{"compound": "Mn3Li2GeO6", "space_group": "P31m", "method": "r²SCAN+U", "density [g/cm³]": 3.93, "energy relative to competing phases [meV atom⁻¹]": 45}
{"compound": "SnAuAg4", "space_group": "Amm2", "method": "r2SCAN", "occupation n_5p per Sn atom": 3.1, "occupied Sn 5p band center relative to the Fermi level [eV]": -3.62}
{"compound": "GaNi6Sc12", "space_group": "Im-3", "method": "r2SCAN", "magnetic moment on the scandium atom [μB]": 0.06, "magnetic moment on the nickel atom [μB]": 0.05}
{"compound": "In3Mo2Sc4C3", "space_group": "C2/c", "method": "r2SCAN", "⟨V_Bader⟩(Sc) [Å³]": 10.7, "⟨V_Bader⟩(Mo) [Å³]": 16.6, "⟨V_Bader⟩(In) [Å³]": 27.5, "⟨V_Bader⟩(C) [Å³]": 13.8}
{"compound": "Sb(0001) on ThO2(111) (fluorite structure)", "method": "r²SCAN+rVV10 with HSE06 band edges", "n-SBH [eV]": 3.38}
{"compound": "K2PuBr4Cl2", "space_group": "C2/m", "method": "r²SCAN+U", "magnitude of e²qQ/h at the Br site [MHz]": 72.2, "maximum bromine nuclear quadrupole resonance (NQR) frequency [MHz]": 37.1, "Vzz(Cl) [×10²¹ V/m²]": 4.07, "quadrupole asymmetry parameter for chlorine": 0.03, "magnitude of e²qQ/h at the Cl site [MHz]": 8.04, "maximum chlorine nuclear quadrupole resonance (NQR) frequency [MHz]": 4.02}
{"compound": "alpha-strontium germanate(110)", "system": "a half layer of SrO2 termination above O", "method": "r2SCAN", "occupied surface-state level above the bulk VBM [eV]": 0.81, "azimuthally averaged tensile surface stress [N/m]": 0.1}
{"compound": "Pb3Ir4FeLa2", "space_group": "P-4m2", "method": "PBEsol+DMFT", "largest screened d-shell local moment in the paramagnetic phase [μB]": 2.596, "maximum short-time (τ = 0) d-shell moment [μB]": 2.792}
{"compound": "BaZnOS(010) (Cmcm)/BaSnO3(110) (Pm-3m) heterojunction, lattice match 4", "method": "r²SCAN+rVV10 with HSE06 band edges", "valence band lineup (BaZnOS measured from BaSnO3) [eV]": 1.05, "conduction band lineup (BaZnOS measured from BaSnO3) [eV]": 1.84}
{"compound": "AlIrSe3", "space_group": "R-3", "method": "HSE06", "theoretical minimum direct energy gap [eV]": 1.91}
{"compound": "AlIn2F5", "space_group": "I4mm", "method": "r²SCAN+rVV10", "band-gap shift per unit pressure [meV/GPa]": -258, "theoretical dE_g/d ln V [eV]": 4.17, "theoretical hydrostatic deformation potential of the lowest direct gap (dE/d ln V) [eV]": 3.84, "bulk modulus −V(∂P/∂V) [GPa]": 16.2}
{"compound": "alpha-alumina", "space_group": "R-3c", "system": "Cu at an interstitial site", "method": "PBE0", "remark": "the host may rearrange around Cu_i(-1)", "(+1/−1) thermodynamic transition level above the valence band edge [eV]": 7.62}
{"compound": "ZnRhHfMg", "space_group": "F-43m", "method": "r2SCAN", "volume [Å³ per atom]": 17}
{"compound": "Sc2S3(001) (Fddd)/MgO(100) (Fm-3m)", "method": "r²SCAN+rVV10", "ideal work of separation (W_sep) [J/m^2]": 0.635, "shortest interatomic distance across the interface [Å]": 2.13, "potential step due to the interface dipole [eV]": 1.63}
{"compound": "baddeleyite (zirconia)", "system": "F incorporated on the O sublattice neighboring Ga incorporated on the Zr sublattice", "method": "HSE06", "total spin moment for q = +1 [μB]": 1, "total spin moment for q = 0 [μB]": 0, "total spin moment for q = -2 [μB]": 0}
{"compound": "glassy Si0.5La0.4B0.1O1.75", "method": "r²SCAN+rVV10", "remark": "a learned potential made the glass; this method failed its lab check; its conductivities tend to be low", "100 K thermal conductivity by the Allen-Feldman (AF) method [W/m-K]": 0.352, "150 K thermal conductivity by the Allen-Feldman (AF) method [W/m-K]": 0.456, "200 K thermal conductivity by the Allen-Feldman (AF) method [W/m-K]": 0.525, "250 K thermal conductivity by the Allen-Feldman (AF) method [W/m-K]": 0.574, "400 K thermal conductivity by the Allen-Feldman (AF) method [W/m-K]": 0.660, "500 K thermal conductivity by the Allen-Feldman (AF) method [W/m-K]": 0.691}
{"compound": "YPSe3S", "space_group": "P-1", "method": "HSE06", "ε_inf": 5.48, "optical index n": 2.34, "birefringence": 0.342, "sub-gap reflectivity R": 0.161, "electronic polarizability volume [Å³ per formula unit]": 22.4}
{"compound": "GeNb6O16", "space_group": "Cc", "method": "r2SCAN", "ΔHf [eV per atom]": -2.7}
{"compound": "KVO8I2", "space_group": "P21/c", "method": "r2SCAN", "magnitude of e²qQ/h at the V site [MHz]": 6.63, "maximum vanadium nuclear quadrupole resonance (NQR) frequency [MHz]": 1.27}
{"compound": "ordered Sc3SiTe1.5Se0.5", "space_group": "C2", "method": "PET-MAD-S 1.6 (machine-learned potential)", "ΔHf [eV per atom]": -1.3}
{"compound": "Ag2Al2STe3", "space_group": "C2", "system": "P substituting for S, 1 in 6", "method": "r2SCAN", "ΔE_sub [eV]": 1.9}
{"compound": "SnPtTe", "space_group": "Pca21", "method": "HSE06+SOC", "Seebeck coefficient S of the undoped material at 300 K [μV K⁻¹]": 143, "Seebeck coefficient S of the undoped material at 600 K [μV K⁻¹]": 106, "Seebeck coefficient S of the undoped material at 900 K [μV K⁻¹]": 69}
{"compound": "Ti4Ag", "space_group": "I4/mmm", "method": "PET-OMat-S (machine-learned potential)", "C44 [GPa]": 63.49, "isotropic Poisson ratio (VRH)": 0.317, "isotropic aggregate VP [km/s]": 5.146, "polycrystalline transverse sound velocity [km/s]": 2.666, "elastic Debye temperature θD [K]": 343.7}
{"compound": "AlNiPd6", "space_group": "P4/mmm", "method": "PBEsol", "ΔHf [eV per atom]": -0.3}
{"compound": "InZnSb2", "space_group": "I-42d", "method": "r²SCAN+rVV10", "average QTAIM charge of Zn [e]": 0.26, "average QTAIM charge of In [e]": 0.46, "average QTAIM charge of Sb [e]": -0.36}
{"compound": "Fm-3m CoSi2(111) on P63/mmc Ru(0001), fit 2", "method": "r²SCAN+rVV10", "ideal work of separation (W_sep) [J/m^2]": 4.28, "shortest interatomic distance across the interface [Å]": 2.28, "contact potential difference Φ(CoSi2) − Φ(Ru) [eV]": 0.0966}
{"compound": "GaMoOF2", "space_group": "P4/mmm", "method": "PBEsol+DMFT", "largest screened d-shell local moment in the paramagnetic phase [μB]": 1.891, "maximum short-time (τ = 0) d-shell moment [μB]": 2.283}
{"compound": "crystalline RuTa in contact with amorphous ZrO2, interfacial oxygen 4.5 nm⁻²", "method": "r2SCAN", "remark": "a learned potential made the glass; this method failed its lab check", "effective metal work function [eV]": 4.121}
{"compound": "Sn3Lu5O", "space_group": "P63/mcm", "method": "r2SCAN", "Vzz(Sn) [×10²¹ V/m²]": 10.2, "quadrupole asymmetry parameter for tin": 0.10, "Vzz(O) [×10²¹ V/m²]": 1.04, "quadrupole asymmetry parameter for oxygen": 0.00, "magnitude of e²qQ/h at the O site [MHz]": 0.643, "maximum oxygen nuclear quadrupole resonance (NQR) frequency [MHz]": 0.193}
{"compound": "InMnYTe3", "space_group": "P21/m", "method": "r²SCAN+rVV10 shifted to the HSE06 gap", "theoretical excess of the optical onset over the energy gap [eV]": 0.69, "photon energy at which the direct absorption coefficient reaches 10 μm⁻¹ [eV]": 2.27, "α_direct at λ = 589 nm [per μm]": 4.6, "theoretical maximum power conversion efficiency of a 0.5 μm thick solar cell from direct absorption [%]": 15.3}
{"compound": "ZnCuLaCa", "space_group": "F-43m", "method": "r2SCAN", "⟨V_Bader⟩(Ca) [Å³]": 14.8, "⟨V_Bader⟩(La) [Å³]": 25.4, "⟨V_Bader⟩(Cu) [Å³]": 27.9, "⟨V_Bader⟩(Zn) [Å³]": 28.7}
{"compound": "Rb2LiPO4", "space_group": "Cmc21", "system": "holes", "method": "HSE06+SOC", "remark": "The holes are so heavy that they may hop rather than move in bands, which the calculation assumes", "maximum PF/τ at 300 K [×10¹⁰ W/(m K² s)]": 13, "maximum PF/τ at 600 K [×10¹⁰ W/(m K² s)]": 15, "maximum PF/τ at 900 K [×10¹⁰ W/(m K² s)]": 14}